{"compound": "C₁₀H₇N₃O", "space_group": "P1̄, No. 2", "method": "r²SCAN+rVV10 shifted to the HSE06 gap", "refractive index at 589 nm for light polarized at 16° to b": 1.53, "index of refraction at 589 nm along a principal axis tilted 8° from a": 1.99, "n (λ = 589 nm, E nearly ⊥ ab)": 2.47}